Calculated properties

According to r2SCAN+rVV10, Ag4CdGe2S7 (Cc) has a volume of the unit cell of 1243 Å³ and a number of atoms in the cell of 56.